First-principles data

We ran r²SCAN+rVV10 on Cs$_2$Ag$_2$PaSe$_4$ [C2/m, monoclinic] and found that its field gradient Vzz (Cs) is -6.46 ×10²¹ V/m², its field gradient's asymmetry (Cs) is 0.17, its quadrupole coupling size (Cs) is 0.535 MHz, its highest NQR line (Cs) is 0.114 MHz, its field gradient Vzz (Ag) is -1.52 ×10²¹ V/m² and its field gradient's asymmetry (Ag) is 0.56.

We ran r²SCAN+rVV10 on Ca$_3$Al$_2$Sb$_4$ [Pnnm, orthorhombic] and found that its field gradient Vzz (Al) is -0.78 ×10²¹ V/m², its field gradient's asymmetry (Al) is 0.58, its quadrupole coupling size (Al) is 2.77 MHz and its highest NQR line (Al) is 0.787 MHz.

When La$_5$RhIr$_2$ [Cmcm, orthorhombic] is calculated with DFT (r2SCAN), the field gradient Vzz (Rh) is 0.81 ×10²¹ V/m².

We ran DFT (r2SCAN) on Am2Ti2O5S2 [I4/mmm] and found that its field gradient Vzz (Ti) is 2.50 ×10²¹ V/m², its field gradient's asymmetry (Ti) is 0.00, its quadrupole coupling size (Ti) is 15.0 MHz, its highest NQR line (Ti) is 3.21 MHz, its field gradient Vzz (S) is 0.38 ×10²¹ V/m² and its field gradient's asymmetry (S) is 0.00.

We ran DFT (r2SCAN) on Cu$_2$NiSn [P4/mmm, tetragonal] and found that its field gradient Vzz (Cu) is -3.67 ×10²¹ V/m², its field gradient's asymmetry (Cu) is 0.37, its quadrupole coupling size (Cu) is 19.5 MHz, its highest NQR line (Cu) is 9.98 MHz, its field gradient Vzz (Ni) is -4.67 ×10²¹ V/m² and its field gradient's asymmetry (Ni) is 0.00.

We ran r²SCAN+rVV10 on CsRbEu$_2$Sb$_2$ [P4mm, tetragonal] and found that its field gradient Vzz (Cs) is 0.74 ×10²¹ V/m², its field gradient's asymmetry (Cs) is 0.00, its quadrupole coupling size (Cs) is 0.061 MHz, its highest NQR line (Cs) is 0.013 MHz, its field gradient Vzz (Rb) is -0.59 ×10²¹ V/m² and its field gradient's asymmetry (Rb) is 0.00.

We ran r²SCAN+rVV10 on Fr$_2$S$_2$ [Immm, orthorhombic] and found that its field gradient Vzz (Fr) is -8.85 ×10²¹ V/m², its field gradient's asymmetry (Fr) is 0.52, its field gradient Vzz (S) is 27.4 ×10²¹ V/m², its field gradient's asymmetry (S) is 0.05, its quadrupole coupling size (S) is 46.0 MHz and its highest NQR line (S) is 23.0 MHz.

When V$_6$GaAl$_5$ [Immm, orthorhombic] is calculated with DFT (r2SCAN), the field gradient Vzz (Ga) is -7.20 ×10²¹ V/m², the field gradient's asymmetry (Ga) is 0.37, the quadrupole coupling size (Ga) is 29.8 MHz and the highest NQR line (Ga) is 15.2 MHz.

We ran r²SCAN+rVV10 on CsBr4Cl [I41/amd] and found that its field gradient Vzz (Cs) is -5.09 ×10²¹ V/m², its field gradient's asymmetry (Cs) is 0.00, its quadrupole coupling size (Cs) is 0.422 MHz, its highest NQR line (Cs) is 0.090 MHz, its field gradient Vzz (Br) is 90.6 ×10²¹ V/m² and its field gradient's asymmetry (Br) is 0.04.

We ran r²SCAN+rVV10 on Cs2Hg3Se4 [Ibam] and found that its field gradient Vzz (Cs) is 5.37 ×10²¹ V/m², its field gradient's asymmetry (Cs) is 0.35, its quadrupole coupling size (Cs) is 0.445 MHz, its highest NQR line (Cs) is 0.094 MHz, its field gradient Vzz (Se) is -25.1 ×10²¹ V/m² and its field gradient's asymmetry (Se) is 0.85.

We ran DFT (r2SCAN) on NaCaBeSi$_2$O$_6$F [P2$_1$2$_1$2$_1$, orthorhombic] and found that its field gradient Vzz (Na) is -0.83 ×10²¹ V/m², its field gradient's asymmetry (Na) is 0.39, its quadrupole coupling size (Na) is 2.09 MHz, its highest NQR line (Na) is 1.07 MHz, its field gradient Vzz (Ca) is -3.02 ×10²¹ V/m² and its field gradient's asymmetry (Ca) is 0.84.

When Sr$_2$PaScSb$_4$ [P2/m, monoclinic] is calculated with r²SCAN+rVV10, the field gradient Vzz (Sc) is 0.087 ×10²¹ V/m², the field gradient's asymmetry (Sc) is 0.84, the quadrupole coupling size (Sc) is 0.464 MHz and the highest NQR line (Sc) is 0.092 MHz.

When Rb$_4$Ag$_2$BiSb [Amm2, orthorhombic] is calculated with r²SCAN+rVV10, the field gradient Vzz (Sb) is -9.84 ×10²¹ V/m², the field gradient's asymmetry (Sb) is 0.81, the quadrupole coupling size (Sb) is 129 MHz and the highest NQR line (Sb) is 35.3 MHz.

We ran r²SCAN+rVV10 on KYCuBr$_5$ [C2/c, monoclinic] and found that its field gradient Vzz (K) is 1.98 ×10²¹ V/m², its field gradient's asymmetry (K) is 0.43, its quadrupole coupling size (K) is 2.88 MHz, its highest NQR line (K) is 1.48 MHz, its field gradient Vzz (Y) is 2.18 ×10²¹ V/m² and its field gradient's asymmetry (Y) is 0.91.

We ran r²SCAN+rVV10 on RbAgPu2Te4 [Cmcm] and found that its field gradient Vzz (Rb) is 0.92 ×10²¹ V/m², its field gradient's asymmetry (Rb) is 0.47, its quadrupole coupling size (Rb) is 2.98 MHz, its highest NQR line (Rb) is 1.55 MHz, its field gradient Vzz (Ag) is -3.08 ×10²¹ V/m² and its field gradient's asymmetry (Ag) is 0.94.

We ran DFT (r2SCAN) on MgPt$_2$O$_6$ [P$\bar{3}$1m, trigonal] and found that its field gradient Vzz (Mg) is 0.19 ×10²¹ V/m², its field gradient's asymmetry (Mg) is 0.00, its quadrupole coupling size (Mg) is 0.900 MHz, its highest NQR line (Mg) is 0.270 MHz, its field gradient Vzz (O) is -9.56 ×10²¹ V/m² and its field gradient's asymmetry (O) is 0.52.

We ran DFT (r2SCAN) on SrCaLa$_2$Co [P4/mmm, tetragonal] and found that its field gradient Vzz (Sr) is -10.5 ×10²¹ V/m², its field gradient's asymmetry (Sr) is 0.00, its quadrupole coupling size (Sr) is 77.5 MHz, its highest NQR line (Sr) is 12.9 MHz, its field gradient Vzz (Ca) is -1.97 ×10²¹ V/m² and its field gradient's asymmetry (Ca) is 0.00.

We ran DFT (r2SCAN) on Ca$_2$Rh$_2$Cu [Immm, orthorhombic] and found that its field gradient Vzz (Cu) is -3.45 ×10²¹ V/m², its field gradient's asymmetry (Cu) is 0.86, its quadrupole coupling size (Cu) is 18.3 MHz and its highest NQR line (Cu) is 10.2 MHz.

We ran DFT (r2SCAN) on BaZnAs2O7 [P21/c] and found that its field gradient Vzz (Ba) is -7.21 ×10²¹ V/m², its field gradient's asymmetry (Ba) is 0.84, its quadrupole coupling size (Ba) is 41.1 MHz, its highest NQR line (Ba) is 22.9 MHz, its field gradient Vzz (Zn) is 5.96 ×10²¹ V/m² and its field gradient's asymmetry (Zn) is 0.43.

When Tm2AlSi2 [Immm] is calculated with DFT (r2SCAN), the field gradient Vzz (Al) is -1.69 ×10²¹ V/m², the field gradient's asymmetry (Al) is 0.48, the quadrupole coupling size (Al) is 6.00 MHz, the highest NQR line (Al) is 1.73 MHz, the field gradient Vzz (Si) is 3.29 ×10²¹ V/m² and the field gradient's asymmetry (Si) is 0.79.

We ran r²SCAN+rVV10 on KAc$_5$S$_8$ [I$\bar{4}$, tetragonal] and found that its field gradient Vzz (K) is 0.94 ×10²¹ V/m², its field gradient's asymmetry (K) is 0.00, its quadrupole coupling size (K) is 1.37 MHz and its highest NQR line (K) is 0.687 MHz.

We ran DFT (r2SCAN) on Zn2PCl [I-42d] and found that its field gradient Vzz (Cl) is 0.108 ×10²¹ V/m², its field gradient's asymmetry (Cl) is 0.00, its quadrupole coupling size (Cl) is 0.213 MHz and its highest NQR line (Cl) is 0.106 MHz.

We ran DFT (r2SCAN) on La$_2$HfPt$_4$Ge$_3$ [P$\bar{4}$m2, tetragonal] and found that its field gradient Vzz (La) is 6.74 ×10²¹ V/m², its field gradient's asymmetry (La) is 0.22, its quadrupole coupling size (La) is 33.6 MHz, its highest NQR line (La) is 7.16 MHz and its field gradient's asymmetry (Hf) is 0.00.

We ran DFT (r2SCAN) on BaYIn [P4/nmm, tetragonal] and found that its field gradient Vzz (In) is 9.00 ×10²¹ V/m², its field gradient's asymmetry (In) is 0.00, its quadrupole coupling size (In) is 168 MHz and its highest NQR line (In) is 28.0 MHz.